First-principles data

tetragonal CaRh2P2 in I4/mmm, tetragonal; PBE; conventional cell volume (Z = 2): 158.7 Å³
monoclinic Cs8SeSTe2 in P2/m, monoclinic; r2SCAN; conventional cell volume: 645.5 Å³; number of formula units Z: 1
monoclinic Co2PtNi2 in C2/m, monoclinic; PBEsol; conventional cell volume: 114.5 Å³; number of formula units Z: 2; volume per atom: 11.45 Å³
cubic Li2ScRuO6 in Fm-3m, cubic; MS0; conventional cell volume (Z = 4): 477.5 Å³; volume per atom: 11.94 Å³
In2NP in R3m; PBE; conventional cell volume (hexagonal axes): 255.6 Å³; number of formula units Z: 3; volume per atom: 21.30 Å³
delafossite AgAlO2 in R-3m, rhombohedral; MACE-MPA-0 (machine-learned potential); conventional cell volume (hexagonal axes, Z = 3): 138.2 Å³
tetragonal LaZnAlGaPb in P4mm, tetragonal; PBEsol; conventional cell volume (20 atoms): 446.5 Å³
trigonal W2HfMoS8 in P3m1, trigonal; GFN1-xTB (tight binding) (remark: doubtful: it relaxed to a cell whose proportions differ from the given one's by over 8%); conventional cell volume: 218.4 Å³; number of formula units Z: 1
monoclinic W3Ge2Si4 in Cm, monoclinic; r2SCAN; conventional cell volume: 251.4 Å³; number of atoms in the cell: 18
LaTi2Al20 in Fd-3m; B3LYP; conventional cell volume: 3272 Å³; number of atoms in the cell: 184
HfCl4 in P2/c; rev-vdW-DF2; conventional cell volume: 266.1 Å³; number of formula units Z: 2
monoclinic TaNb2VO10 in Pm, monoclinic; PET-OMat-S (machine-learned potential) (remark: doubtful: it relaxed to a cell whose proportions differ from the given one's by over 8%); conventional cell volume (14 atoms): 247.4 Å³